Simulation summary

When the (001) surface of LiEu2IrO6 (space group P21/c) (ending in half a plane of Eu2O2 over 2 O, LiIr, 2 O, Eu2O2 and 2 O) is calculated with r2SCAN, the outward shift δz of outer O atoms with respect to mid-slab is 0.06 Å and the outward shift δz of outer Eu atoms with respect to mid-slab is -0.34 Å.
We ran r2SCAN on the Si_In-C_As complex in CuAu-I ordered In₀.₅Ga₀.₅As (space group No. 115) (ordered alloy structure) (remark: C_As–Si_In(0) can rearrange into a lower defect) and found that its pair binding energy for (C_As-Si_In)⁰ formed from C_As⁻ + Si_In⁺ (> 0 is attractive) is 0.35 eV.
We ran r²SCAN and r²SCAN+rVV10 on AsOF (space group P21) (remark: signs depend on the cell's orientation) and found that its Pockels tensor component r32 is -0.24 pm/V and its Pockels tensor component r61 is -0.23 pm/V.
When S vacancy in MgZn4S5 (space group P3m1) (site 1a at 0 0 0.13, in the growth that favours it most) is calculated with r²SCAN with HSE06 band edges, the defect formation energy E^f for a mid-gap Fermi level is 2.04 eV.
When Ba₂ThPuO₆ (space group No. 87) is calculated with r2SCAN, the atomization energy per atom is 6.49 eV per atom, the ρ_calc is 8.03 g/cc and the ΔHf (incl. SOC) is -3.473 eV per atom.
When RbLiP₂O₆ (space group No. 43) is calculated with r²SCAN shifted to the HSE06 gap, the energy at which direct absorption first reaches 1 per micrometre is 8.06 eV, the calculated absorption onset relative to the band gap is 0.86 eV, the energy at which direct absorption first reaches 10 per micrometre is 9.14 eV, the direct optical absorption coefficient α at λ = 589 nm is 0.00 per μm and the photovoltaic efficiency limit of a 0.5 μm film from direct optical transitions is 0.0 %.
When the (001) face of Cd₃BeTe₄ (space group No. 121) (half a layer of Cd termination above 2 Te, from the bulk band edges) is calculated with HSE06, the conduction band minimum below the vacuum level is 3.31 eV.
We ran r²SCAN+rVV10 on indium tin germanium zinc oxide glass (Sn/(In+Sn+Ge+Zn) = 0.29, Ge/(In+Sn+Ge+Zn) = 0.19, Zn/(In+Sn+Ge+Zn) = 0.12) (remark: a learned potential made the glass; this method failed its lab check; its conductivities tend to be low) and found that its Allen-Feldman thermal conductivity at 100 K is 0.418 W/(m K), its Allen-Feldman thermal conductivity at 150 K is 0.547 W/(m K), its Allen-Feldman thermal conductivity at 200 K is 0.634 W/(m K), its Allen-Feldman thermal conductivity at 250 K is 0.694 W/(m K), its Allen-Feldman thermal conductivity at 400 K is 0.788 W/(m K) and its Allen-Feldman thermal conductivity at 500 K is 0.816 W/(m K).
When reidite (ZrSiO4) (space group I41/a) is calculated with r²SCAN shifted to the HSE06 gap, the ordinary refractive index at 589 nm is 2.00 and the refractive index nc at 589 nm is 1.98. Experimentally, ZrSiO4 (zircon, I41/amd) has a refractive index of 1.94 (at 589 nm, in the basal plane) and a refractive index of 1.984 (single crystal, at 589 nm, along c).
We ran r²SCAN+rVV10 on Gd₁₀C₄Cl₁₇ (space group No. 2) and found that its splitting between the top valence band and the next same-spin band is 0.26 eV.
We ran r2SCAN on V_Br⁰ (next to 1 Cd and 2 Sn) in Cd₂SnBr₆ (space group No. 12) (periodic cell with 36 atoms) and found that its cell spin magnetic moment is 1 Bohr magnetons and its max. atomic spin moment ms is 0.177 Bohr magnetons.
We ran r²SCAN+SOC on Ti₂CuPtGa₂ (space group No. 187) and found that its N(E) within ~0.2 eV of EF is 0.744 states/eV per atom.